Simulation summary

## zinc-blende ZnS
GGA-PBEsol results
formation enthalpy: -0.82 eV atom⁻¹
experiment: formation enthalpy -206 kJ/mol, or -1.068 eV/atom (sphalerite, 298 K)

## CeRh<sub>2</sub>Ga<sub>2</sub> (P4/nmm, No. 129)
GGA-PBE results
max. atomic moment: 0.68 Bohr magnetons
spontaneous magnetization: 0.10 T
modulus of the electron spin polarization P(E<sub>F</sub>): 57 %
energy advantage of parallel spin alignment over the best alternative arrangement: 0.0 meV per magnetic atom

## AgCuGe<sub>2</sub> (P-3m1, No. 164)
GGA-PBEsol results
ρ: 7.716 g/cc
mean distance to the closest neighbouring atom: 2.506 angstrom
lattice parameter along the a axis: 3.868 angstrom
unit cell dimension c: 5.259 angstrom
Ge-site bond length averaged over the 6 nearest neighbours: 2.602 angstrom

## VPO4·H2O (C2/c)
r²SCAN results
max. atomic moment: 1.51 Bohr magnetons
spontaneous magnetization: 0.27 T
energy advantage of parallel spin alignment over the best alternative arrangement: 1 meV per magnetic atom

## johannsenite (CaMnSi<sub>2</sub>O<sub>6</sub>)
r²SCAN+U results
ρ: 3.54 g/cc
formation energy with respect to competing phases: -7 meV atom⁻¹
experiment: density 3.4 g/cm³ (johannsenite)

## NaMn<sub>4</sub>SbSe<sub>3</sub> (Imm2, No. 44)
r²SCAN results
ρ: 4.43 g/cc
cohesive energy (E<sub>coh</sub>): 3.39 eV atom⁻¹

## GaN: GaN with 1 C, 1 Mg and 1 H added, and 1 Ga and 1 N removed, in charge state −1, structure 5e4e42
PBEsol results
energy relative to the initial configuration: -0.42 eV

## WPtTe4 (P21/m)
PBE+D3(BJ) results
density of electronic states g(E) within roughly 0.4 eV on either side of the Fermi level: 0.452 states/eV per atom

## LiSr<sub>2</sub>Mg<sub>2</sub>N<sub>3</sub> (P6<sub>3</sub>/mmc, No. 194)
r²SCAN+rVV10 results
ρ: 3.98 g/cc
formation energy with respect to competing phases: 35 meV atom⁻¹
cohesive energy (E<sub>coh</sub>): 3.73 eV atom⁻¹

## Y<sub>2</sub>C<sub>2</sub>S (C2/m, No. 12)
anisotropic Eliashberg theory in PBEsol results
anisotropic Eliashberg T<sub>c</sub>: 1.3 K

## UWO<sub>6</sub> (R-3, No. 148)
HSE06+D3 results
formation enthalpy: -2.50 eV atom⁻¹

## rock-salt caesium chloride (Fm-3m, No. 225)
r²SCAN results
ρ: 3.25 g/cc
cohesive energy (E<sub>coh</sub>): 3.23 eV atom⁻¹
experiment: density 3.23 g/cm³ (halite type, high-temperature phase); CsCl (Pm-3m): cohesive energy 649 kJ/mol (enthalpy of atomization)

## BaMgH4 (Cmcm)
rev-vdW-DF2 results
formation enthalpy: -0.47 eV atom⁻¹

## SrCa2(O2)3 (I4/mmm)
r²SCAN results
formation enthalpy: -2.05 eV atom⁻¹

## Ta<sub>2</sub>Be<sub>2</sub>Ge (P4/mbm, No. 127), spin-paired calculation
r²SCAN results
formation enthalpy: -0.19 eV atom⁻¹

## TlFeSe<sub>2</sub> (C2/m, No. 12)
HSE06 results
calculated direct band gap: 1.99 eV